Computed values

Crystal, Space group, Method, Absorption of a small sphere in water (400 to 700 nm) [μm²/μm³], Absorption of a small sphere in water (700 to 1350 nm) [μm²/μm³]
MgPd₅Zn₆ intermetallic, Immm, DFT-r2SCAN, 29, 3.0
PdPt₃Au intermetallic, C2/m, DFT-r2SCAN, 15, 1.8
Mg5Au3, P63/mcm, DFT-r2SCAN, 13, 1.9
NiZn2Al, Pmmn, DFT-r2SCAN, 10, 7.1
strontium magnesium silicide Sr₂Mg₃Si₄, C2/m, DFT-r2SCAN, 11, 6.1
calcium rhodium arsenide CaRh₄As₃, P4/mmm, DFT-r2SCAN, 17, 4.4
K₂Au intermetallic, I4/mcm, DFT-r2SCAN, 26, 22
FeNi₂Al₄ intermetallic, R3̄m, DFT-r2SCAN, 19, 5.1
YIrZn₁₁ intermetallic, C2/m, DFT-r2SCAN, 15, 3.7
LaRuPtGe2, P4/nmm, DFT-r2SCAN, 17, 5.6
Sc₂Ni₃Rh intermetallic, R3̄m, DFT-r2SCAN, 15, 4.0
Y₂Ru₂In intermetallic, Immm, DFT-r2SCAN, 15, 4.9
Y₄Ru₃Zn intermetallic, P4/mmm, DFT-r2SCAN, 19, 6.4
ScRh₅Al₄ intermetallic, P4/mmm, DFT-r2SCAN, 17, 6.4
Ba₂Pd₄PtSn₃ intermetallic, P4̄m2, DFT-r2SCAN, 30, 7.2
Sc₆AuAl₅ intermetallic, Cmmm, DFT-r2SCAN, 16, 4.2